Computed values

Crystal & Symmetry & Functional & Result \\
\hline
Cu₄InLa₂Zn₃ & #115 & r²SCAN & E_hull 72 meV atom⁻¹; cohesion energy 3.29 eV atom⁻¹; DOS(E_F) 0.60 per eV per atom; unrenormalized Sommerfeld coefficient γ_0 14.1 mJ/(mol K²); volumetric mass density 7.37 g/cc \\
Bi₃Ca₅O & #140 & r2SCAN+rVV10 & E_hull 19 meV atom⁻¹; cohesion energy 3.95 eV atom⁻¹; DOS(E_F) 0.31 per eV per atom; unrenormalized Sommerfeld coefficient γ_0 6.57 mJ/(mol K²); volumetric mass density 5.54 g/cc; formation energy per atom including spin-orbit coupling -1.545 eV atom⁻¹ \\
Co3CdN & Pm-3m & r²SCAN & E_hull 77 meV atom⁻¹; cohesion energy 3.93 eV atom⁻¹; DOS(E_F) 0.55 per eV per atom; unrenormalized Sommerfeld coefficient γ_0 6.45 mJ/(mol K²); volumetric mass density 9.02 g/cc \\
BaIn₂Pd₄Sr & #187 & r²SCAN & E_hull 16 meV atom⁻¹; cohesion energy 3.82 eV atom⁻¹; DOS(E_F) 0.49 per eV per atom; unrenormalized Sommerfeld coefficient γ_0 9.12 mJ/(mol K²); volumetric mass density 7.33 g/cc \\
Al₁₁CoLa & #12 & r²SCAN & E_hull 48 meV atom⁻¹; cohesion energy 3.93 eV atom⁻¹; DOS(E_F) 0.41 per eV per atom; unrenormalized Sommerfeld coefficient γ_0 12.5 mJ/(mol K²); volumetric mass density 3.76 g/cc \\
Au₃GaY₂ & #25 & r²SCAN & E_hull 43 meV atom⁻¹; cohesion energy 4.43 eV atom⁻¹; DOS(E_F) 0.46 per eV per atom; unrenormalized Sommerfeld coefficient γ_0 6.48 mJ/(mol K²); volumetric mass density 10.94 g/cc; formation energy per atom including spin-orbit coupling -0.907 eV atom⁻¹ \\
Sc2Rh3Si & P63/mmc & r²SCAN & E_hull 50 meV atom⁻¹; cohesion energy 5.86 eV atom⁻¹; DOS(E_F) 0.50 per eV per atom; unrenormalized Sommerfeld coefficient γ_0 7.14 mJ/(mol K²); volumetric mass density 7.55 g/cc \\
AlGe₄La₂Zn₃ & #115 & r²SCAN & E_hull 80 meV atom⁻¹; cohesion energy 3.61 eV atom⁻¹; DOS(E_F) 0.30 per eV per atom; unrenormalized Sommerfeld coefficient γ_0 7.1 mJ/(mol K²); volumetric mass density 6.49 g/cc \\
Fe3CoRh2 & Cmmm & r²SCAN & E_hull 16 meV atom⁻¹; cohesion energy 5.15 eV atom⁻¹; DOS(E_F) 0.72 per eV per atom; unrenormalized Sommerfeld coefficient γ_0 10.14 mJ/(mol K²); volumetric mass density 9.36 g/cc \\
As₄Ca₂Rh₃Zn & #115 & r²SCAN & E_hull 128 meV atom⁻¹; cohesion energy 4.09 eV atom⁻¹; DOS(E_F) 0.51 per eV per atom; unrenormalized Sommerfeld coefficient γ_0 11.9 mJ/(mol K²); volumetric mass density 6.83 g/cc \\
ordered PdGe₀.₇₅Si₀.₂₅ & #6 & r²SCAN & E_hull 30 meV atom⁻¹; cohesion energy 4.53 eV atom⁻¹; DOS(E_F) 0.25 per eV per atom; unrenormalized Sommerfeld coefficient γ_0 1.20 mJ/(mol K²); volumetric mass density 8.82 g/cc \\
AgAl₂CaZn₂ & #164 & r²SCAN & E_hull 118 meV atom⁻¹; cohesion energy 2.69 eV atom⁻¹; DOS(E_F) 0.32 per eV per atom; unrenormalized Sommerfeld coefficient γ_0 4.50 mJ/(mol K²); volumetric mass density 4.82 g/cc \\
In₄Pt & #123 & r²SCAN & E_hull 44 meV atom⁻¹; cohesion energy 3.38 eV atom⁻¹; DOS(E_F) 0.43 per eV per atom; unrenormalized Sommerfeld coefficient γ_0 5.00 mJ/(mol K²); volumetric mass density 8.76 g/cc; formation energy per atom including spin-orbit coupling -0.321 eV atom⁻¹ \\
AgGa6Sn & P-1 & r²SCAN & E_hull 133 meV atom⁻¹; cohesion energy 2.77 eV atom⁻¹; DOS(E_F) 0.36 per eV per atom; unrenormalized Sommerfeld coefficient γ_0 6.72 mJ/(mol K²); volumetric mass density 6.85 g/cc; formation energy per atom including spin-orbit coupling 0.131 eV atom⁻¹ \\
Ca₃Ir₃Zn & #63 & r²SCAN & E_hull 22 meV atom⁻¹; cohesion energy 4.65 eV atom⁻¹; DOS(E_F) 0.46 per eV per atom; unrenormalized Sommerfeld coefficient γ_0 7.56 mJ/(mol K²); volumetric mass density 8.44 g/cc; formation energy per atom including spin-orbit coupling -0.484 eV atom⁻¹ \\
Cu₃NiS₁₆Ti₈ & #160 & r²SCAN & E_hull 0.0 meV atom⁻¹; cohesion energy 4.96 eV atom⁻¹; DOS(E_F) 0.49 per eV per atom; unrenormalized Sommerfeld coefficient γ_0 32.5 mJ/(mol K²); volumetric mass density 3.86 g/cc \\